Computed values

monoclinic Sr3B6O11F2 (space group No. 4), point defect Cl_O, 2a position with (x, y, z) = (0.05, 0.48, 0.45); r²SCAN with HSE06 band edges; transition level above valence band (+1/-1) 4.75 eV; transition level below conduction band (+1/-1) 2.50 eV
orthorhombic InAlPSb (space group No. 25); HSE; lowest optical phonon at the zone centre (negative if imaginary) 37.75 cm⁻¹
trigonal LaPbSbO6 (space group No. 149), 20 GPa; GGA-PBEsol; lowest optical phonon at the zone centre (negative if imaginary) -90.68 cm⁻¹; mean electronic relative permittivity 4.471; long-wavelength refractive index (mean over directions) 2.115; birefringence (extraordinary less ordinary index) -0.148
InAlPAs (space group P3m1); GGA-PBEsol; electron effective mass 0.09 m_e
monoclinic Cr2TiV2O10 (space group No. 7); r²SCAN+U; magnetic moment 0.00 μB/atom
tetragonal Sc6Ga3O2 (space group No. 139); r²SCAN+rVV10; shear modulus 50 GPa; Young's modulus 127 GPa
monolayer WSTe stacked on monolayer PtSSe; r²SCAN+rVV10 with HSE06 band edges; electron barrier from the lower sheet into the upper 0.837 eV
Mg2AlSi2 (space group P4/mbm); r²SCAN; colour CIELAB (L*) 81; colour CIELAB (a*) -4; colour CIELAB (b*) -8; colour CIELAB (C*) 9
α-Al2O3 (space group R-3c), Ca on Al's site next to Mg on Al's site; HSE (remark: the host may rearrange around Ca_Al–Mg_Al(+1)); net spin moment (charge +1) 1 μB
tetragonal Rb2NbBr4Cl2 (space group No. 139); r²SCAN+rVV10; magnetic moment 0.00 μB/atom
Ca2(O2)Cl3 (space group C2/m); r²SCAN; electron mass (along c) 14 m_e
orthorhombic MoMn2B4 (space group No. 71); revTPSS; magnetic moment 0.50 μB/atom
monoclinic Ni3RhSi4 (space group No. 6); r²SCAN; states at the Fermi level per eV per atom of its element (Ni 3d) 0.26; states at the Fermi level per eV per atom of its element (Rh 4d) 0.25; states at the Fermi level per eV per atom of its element (Si 3p) 0.16
orthorhombic Hf3Ru4Sn (space group No. 47); r²SCAN; colour CIELAB (L*) 75; colour CIELAB (a*) 0.00; colour CIELAB (b*) 1; colour CIELAB (C*) 1
tetragonal CaBeTe2 (space group No. 122); HSE; calculated band gap 2.49 eV
orthorhombic Ga5As3S3 (space group No. 25); r²SCAN with spin–orbit coupling; undoped carriers of each sign (900 K) 9.3e+15 per cm³
perovskite PbRuO3 (space group No. 62), (110) face; r²SCAN; surface energy 0.89 J/m2
monoclinic niobium oxyphosphate (NbO(PO4)) (space group No. 9); r²SCAN shifted to the HSE06 gap; onset of direct absorption at 1 per μm 5.01 eV; calculated onset above band gap 0.19 eV; onset of direct absorption at 10 per μm 5.33 eV; direct absorption at 589 nm 0.00 per μm; efficiency of an ideal solar cell 0.5 μm thick by direct absorption 0.0 %
rhombohedral Mn3Cr(PO4)6 (space group No. 146); r²SCAN+U; effective density of valence states at 300 K 9.4e+20 per cm³; distance to the next valence band of its spin 0.00 eV; distance to the valence top of the other spin 0.04 eV
TiO2(B) (space group C2/m); LDA; calculated band gap 2.80 eV [expt.: band gap 3.0 eV (TiO2 (B), n-type)]
ScRh3O6 (space group R3), temperature: 300, grain: 2; r²SCAN; lattice thermal conductivity in its best direction at 300 K by the Boltzmann equation in r2SCAN 30.02 W/(m K); mean lattice thermal conductivity with one isotope of each element at 300 K by the Boltzmann equation in r2SCAN 28.59 W/(m K); share of the heat-carrying phonons' scattering that is by four-phonon collisions at 300 K by the Boltzmann equation in r2SCAN 2.4 %; free path beyond which half of the heat is carried at 300 K by the Boltzmann equation in r2SCAN 133.2 nm; lattice thermal conductivity along a at 300 K by the Boltzmann equation in r2SCAN 27.87 W/(m K); lattice thermal conductivity along b at 300 K by the Boltzmann equation in r2SCAN 27.87 W/(m K)
TiTaWRh (space group F-43m); r²SCAN; interband ε2 (3 eV) 23; interband ε2 (5 eV) 13
cubic Ba2AgTeO6 (space group No. 225); r²SCAN; states at the Fermi level per eV per atom of its element (Ag 4d) 1.16; states at the Fermi level per eV per atom of its element (Ba 5d) 0.011; states at the Fermi level per eV per atom of its element (Te 5s) 0.004; states at the Fermi level per eV per atom of its element (Te 5p) 0.043; states at the Fermi level per eV per atom of its element (O 2p) 0.25
P-3m1 SnS2(0001) on I-42m Zr3GeO8(101); r²SCAN+rVV10; work of separation 0.45 J/m²; shortest distance across 2.85 Å; interface dipole -0.22 eV